formula; theory; result
film of I4/mcm Nb5Si3 (110) on I-42m NiSi3P4 (102); r2SCAN+rVV10; "shortest interfacial contact distance 2.28 Å; dipole-induced potential shift at the interface -0.966 eV"
film of I4/m Zr5Te4 (110) on I4_1md TaAs (001); r2SCAN+rVV10; "shortest interfacial contact distance 2.66 Å; CPD -0.598 eV"
film of P4_2/mnm TaO2 (110) on Cmc2_1 Ag5SbS4 (110); r2SCAN+rVV10; "shortest interfacial contact distance 2.37 Å; dipole-induced potential shift at the interface -0.96 eV"
film of R-3m PtCoO2 (0001) on Fd-3m Ca2Nb2O7 (110); r2SCAN+rVV10; "shortest interfacial contact distance 2.01 Å; dipole-induced potential shift at the interface 0.919 eV"
film of P-62m TaN (11-20) on Fm-3m PbSe (100); r2SCAN+rVV10; shortest interfacial contact distance 2.61 Å
film of P4/mmm CoPt (001) on Fm-3m Cs2SnCl6 (100); r2SCAN+rVV10; "shortest interfacial contact distance 3.34 Å; dipole-induced potential shift at the interface 0.82 eV"
film of Pbcn AlTaO4 (010) on Fd-3m Si (111); r2SCAN+rVV10; shortest interfacial contact distance 1.77 Å
film of Pbam Ti9Se2 (010) on Pnma BaBr2 (100); r2SCAN+rVV10; "shortest interfacial contact distance 2.65 Å; dipole-induced potential shift at the interface 0.421 eV"
film of Pna2_1 MgGeN2 (010) on P3_121 GeO2 (10-10); r2SCAN+rVV10; "shortest interfacial contact distance 1.77 Å; dipole-induced potential shift at the interface -1.53 eV"
film of P6/mmm AlB2 (10-12) on I-42d MgGeAs2 (101); r2SCAN+rVV10; "shortest interfacial contact distance 2.11 Å; dipole-induced potential shift at the interface 1.06 eV"
Pm-3m Ni3Ge(111) on R-3m Bi2Se3(0001); r2SCAN+rVV10; "shortest interfacial contact distance 2.39 Å; dipole-induced potential shift at the interface 0.335 eV"
film of P-3m1 Sb2Te (0001) on R-3m Bi2Se3 (0001); r2SCAN+rVV10; "shortest interfacial contact distance 3.58 Å; dipole-induced potential shift at the interface -0.70 eV"
film of I4/mcm Ta2B (101) on I-42d SiO2 (101); r2SCAN+rVV10; "shortest interfacial contact distance 2.06 Å; dipole-induced potential shift at the interface -0.67 eV"
film of I-42d SiO2 (110) on P-3m1 Ge2As2Te5 (0001); r2SCAN+rVV10; shortest interfacial contact distance 2.39 Å
C2/c SrGeO3(10-1) on Fd-3m C(111); r2SCAN+rVV10; shortest interfacial contact distance 1.41 Å
film of Fm-3m Al (110) on Pm-3m CsAu (110); r2SCAN+rVV10; "shortest interfacial contact distance 2.49 Å; dipole-induced potential shift at the interface 2.00 eV"
film of Fm-3m Rh2P (110) on P-43m Cu3NbS4 (110); r2SCAN+rVV10; shortest interfacial contact distance 2.30 Å
P4/nmm Ta2Se(001) on P2/c NiWO4(010); r2SCAN+rVV10; "shortest interfacial contact distance 3.20 Å; dipole-induced potential shift at the interface -0.926 eV"
film of Pm-3m NdHg (110) on Pnma BaCu2Se2 (001); r2SCAN+rVV10; "shortest interfacial contact distance 2.56 Å; dipole-induced potential shift at the interface -1.20 eV"
film of P6/mmm YSi2 (10-10) on P6_3/mmc MoSe2 (0001); r2SCAN+rVV10; "shortest interfacial contact distance 3.05 Å; dipole-induced potential shift at the interface 0.0754 eV"
P4/nmm Bi2OS2(001) on Fd-3m Ge(100); r2SCAN+rVV10; shortest interfacial contact distance 2.44 Å
film of Pm-3m ScPt3 (111) on P3_221 SiO2 (10-10); r2SCAN+rVV10; shortest interfacial contact distance 1.92 Å
film of Pm-3m LaB6 (111) on Pnma BaCO3 (100); r2SCAN+rVV10; "shortest interfacial contact distance 2.41 Å; dipole-induced potential shift at the interface 0.53 eV"
film of I4/mmm Ba2PbO4 (110) on P3_221 SiO2 (10-10); r2SCAN+rVV10; shortest interfacial contact distance 1.62 Å